Compound; Symmetry; System; Theory; Remark; Result
Zr2FeCo6; C2/m; -; r²SCAN; -; ρ 8.26 g/cm3
C2CuHf4S; No. 187; -; r²SCAN; -; ρ 11.4 g/cm3
B2Co2Ta; No. 139; -; r²SCAN; -; "ρ 11.23 g/cm3; energy relative to competing phases 4 meV/atom; cohesive energy 6.46 eV/atom; total density of states (TDOS) at EF 0.49 per eV per atom"
amorphous (Ta2O5)0.198(WO3)0.371(BaO)0.228(TiO2)0.204; -; -; r²SCAN+rVV10; a learned potential made the glass; "mass density 5.982 g/cm3; Young modulus 50.5 GPa; avg. CN of cations 5.81; bond length averaged over all bonds 2.139 Å; E_form -2.86 eV/atom"
Se2TeY2; No. 71; -; r²SCAN+rVV10; -; "ρ 4.86 g/cm3; energy relative to competing phases 14 meV/atom; cohesive energy 5.33 eV/atom"
Mn3Pt5; No. 65; -; r²SCAN; -; "ρ 15.94 g/cm3; energy relative to competing phases -4 meV/atom; cohesive energy 5.40 eV/atom; total density of states (TDOS) at EF 0.43 per eV per atom"
PdPtSe2; No. 47; -; r²SCAN; -; "ρ 8.76 g/cm3; energy relative to competing phases 25 meV/atom; cohesive energy 4.08 eV/atom"
Ca4Ge7HfO28Zr4; No. 1; spin polarization neglected; r²SCAN; -; "ρ 4.59 g/cm3; cohesive energy 6.07 eV/atom"